DFT results

BaPdO2 in Cmcm by r2SCAN → electron effective mass m_e* along the c direction 0.70 m_e, m_e* along a 1.1 m_e, electron effective mass along the b axis 44 m_e